r2SCAN meta-GGA run on Sr2AlTaO6 (strontium aluminum tantalate) (space group No. 148) finished: conventional cell volume (hexagonal axes, 30 atoms) = 354.1 Å³
r2SCAN-L run on orthorhombic diruthenium trisilicide finished: conventional cell volume = 556.4 Å³, number of atoms in the cell = 40, volume per atom = 13.91 Å³